Computed values

compound; space group; functional; remark; result
Zr3MoSe6; R-3; PBEsol; -; unit-cell volume (hexagonal axes, 30 atoms) 638.3 Å³
Ag₃PS₄ (silver thiophosphate); Pmn2₁; r2SCAN+rVV10; -; volume of the unit cell (Z = 2) 333.4 Å³
Sn₄Cd₂Te₃S₃; Amm2; HISS; -; "volume of the conventional unit cell 657.8 Å³; number of formula units Z 2; volume per atom 27.41 Å³"
AcZnPO; P4/nmm; SevenNet-l3i5 (machine-learned potential); -; "volume of the conventional unit cell 147.3 Å³; number of formula units Z 2; volume per atom 18.41 Å³"
Ac6CdGe2S14; P3; r2SCAN+rVV10; -; "unit cell volume 587.9 Å³; number of formula units Z 1"
CaPt₅; P6/mmm; revPBE; -; conventional cell volume (6 atoms) 113.0 Å³
Ti3SiGe; Cmcm; r2SCAN+SOC; -; "cell volume 332.4 Å³; number of formula units Z 4; volume per atom 16.62 Å³"
HfZrCrN3; P3m1; r2SCAN; -; "unit cell volume 65.06 Å³; number of atoms in the cell 6"
Cu3Au-type VIr₃; -; PET-OMAD-S (machine-learned potential); -; "unit cell volume 54.60 Å³; number of atoms in the cell 4; volume per atom 13.65 Å³"
ZnAl6As4Se4; F-43m; r2SCAN+rVV10; -; "unit cell volume 1403 Å³; number of formula units Z 4"
B3NP2; P3m1; PBEsol; -; "cell volume V 58.23 Å³; number of formula units Z 1; volume per atom 9.706 Å³"
Lu10CuAu; I4/mmm; HSE06; -; "cell volume V (Z = 2) 669.1 Å³; volume per atom 27.88 Å³"
KVCl3; P63/mmc; r2SCAN+U+rVV10; -; cell volume (10 atoms) 243.3 Å³
ReCo2Ge; Fm-3m; r2SCAN-L; -; unit cell volume (16 atoms) 205.3 Å³
RuNi2Cu; R3m; PBEsol; -; volume of the conventional unit cell (hexagonal axes, Z = 3) 138.6 Å³
BaSrCuGe; R3m; r2SCAN; -; unit cell volume (hexagonal axes, 12 atoms) 426.9 Å³
HfTaPt₁₀; C2/m; MACE-MPA-0 (machine-learned potential); -; unit cell volume (Z = 2) 383.8 Å³
Li₂ClI; Amm2; rev-vdW-DF2; -; "unit cell volume (8 atoms) 192.2 Å³; volume per atom 24.03 Å³"
KO₂ (potassium superoxide); Immm; r2SCAN; -; "cell volume V 100.8 Å³; number of formula units Z 2"
Ga₂AlAs₃; P6₃mc; GFN1-xTB (tight binding); -; "volume of the conventional unit cell 278.4 Å³; number of atoms in the cell 12"
monoclinic HfO2; P21/c; PET-OMAD-S (machine-learned potential); -; "conventional cell volume 135.9 Å³; number of atoms in the cell 12"
CsPaO3; P63/mmc; r2SCAN; -; "cell volume V (Z = 4) 404.0 Å³; volume per atom 20.20 Å³"
BiOF (bismuth oxyfluoride); P3m1; HSE06+D3; -; "volume of the conventional unit cell 52.89 Å³; number of formula units Z 1"
delta′-LiAl3; Pm-3m; r2SCAN; -; unit cell volume (4 atoms) 64.04 Å³
Sr₂Cu; Fm-3m; r2SCAN; -; conventional cell volume (Z = 4) 440.8 Å³
SiOSeCl6; P-1; r2SCAN+D4; -; "cell volume (Z = 2) 495.7 Å³; volume per atom 27.54 Å³"
Sc2CuAl3; P-6m2; SG4; -; "unit cell volume 103.6 Å³; number of atoms in the cell 6"
C₁₃H₁₁Br₂N₂Sb; Cm; PBEsol; doubtful: two programs disagree under PBEsol; "volume of the conventional unit cell 766.0 Å³; number of atoms in the cell 58"
HfNb₃Mo₂N₆; P3m1; r2SCAN; -; "unit-cell volume 127.1 Å³; number of atoms in the cell 12; volume per atom 10.59 Å³"
Ca3Al2O6; I4/mmm; rigid-ion Morse (force field); -; unit cell volume (Z = 2) 252.4 Å³
Cr₂In; I4/mmm; PBEsol; -; "unit cell volume (6 atoms) 84.49 Å³; volume per atom 14.08 Å³"
KH (potassium hydride); Fm-3m; LDA; -; cell volume (8 atoms) 163.6 Å³